Computed values

Compound, Symmetry, Method, Result
cadmium, "I4/mmm, tetragonal", PET-OMat-S (machine-learned potential), unit-cell volume 46.39 Å³; number of atoms in the cell 2
BaPtIn3, I4mm, TM, unit-cell volume 261.9 Å³; number of atoms in the cell 10
As2 Cs1 F8 Rb1, "C2, monoclinic", MS0, unit-cell volume 484.6 Å³; number of formula units Z 2
chalcopyrite MgSnAs2, "I-42d, tetragonal", HSE06+D3, unit-cell volume (Z = 4) 423.2 Å³
rock-salt magnesium oxide, -, r²SCAN, unit-cell volume 74.33 Å³; number of atoms in the cell 8; volume per atom 9.291 Å³
3C-silver, -, PW91, unit-cell volume 71.20 Å³; number of atoms in the cell 4
Ca3 Pb1 Pd6 Sn2, "C2/m, monoclinic", HISS, unit-cell volume 516.4 Å³; number of formula units Z 2
Ni3 Sb1 Si5, "P3m1, trigonal", SevenNet-0 (machine-learned potential), unit-cell volume (9 atoms) 131.9 Å³; volume per atom 14.65 Å³
Cd1 F4 In2, "I4/mmm, tetragonal", vdW-DF-cx, unit-cell volume 237.6 Å³; number of formula units Z 2
Hf1 O10 Sr4 Ti2, "Cmcm, orthorhombic", HSE, unit-cell volume 894.9 Å³; number of formula units Z 4
stannite CZTSe, -, r²SCAN, unit-cell volume (Z = 2) 369.8 Å³
Ca3TlN, Pm-3m, GGA-PBE, unit-cell volume (5 atoms) 121.1 Å³
NiPd, R-3m, PET-OMat-S (machine-learned potential), unit-cell volume (hexagonal axes) 158.8 Å³; number of formula units Z 6; volume per atom 13.23 Å³
rhodium monotelluride, "F-43m, cubic", PET-OMAD-S (machine-learned potential), unit-cell volume (Z = 4) 201.4 Å³
Th2Tc3Al, Cmcm, r²SCAN, unit-cell volume 468.5 Å³; number of formula units Z 4
nitinol, "P4/nmm, tetragonal", GGA-PBEsol, unit-cell volume 52.59 Å³; number of formula units Z 2; volume per atom 13.15 Å³
Au3 Cu1, "Pm-3m, cubic", MACE-MPA-0 (machine-learned potential), unit-cell volume (Z = 1) 66.87 Å³; volume per atom 16.72 Å³
fcc cobalt, -, LDA, unit-cell volume (4 atoms) 40.54 Å³
Cu1 O12 P3 Th2, "C2/c, monoclinic", r²SCAN, unit-cell volume 998.6 Å³; number of formula units Z 4
BaSn2S5, Pccn, BEEF-vdW, unit-cell volume 864.3 Å³; number of atoms in the cell 32
tetragonal SrSnO3, I4/mcm, GGA-PBE, unit-cell volume (Z = 4) 274.1 Å³
Pb1 Si1 Sn2, "R3m, rhombohedral", r²SCAN, unit-cell volume (hexagonal axes) 392.6 Å³; number of formula units Z 3; volume per atom 32.72 Å³
Co1 Ta5, "Cmmm, orthorhombic", MACE-MPA-0 (machine-learned potential), unit-cell volume (Z = 2) 202.3 Å³
Ca4 Mg1 Ni3 O24 Si8, "C2, monoclinic", r2SCAN+U, unit-cell volume 876.0 Å³; number of atoms in the cell 80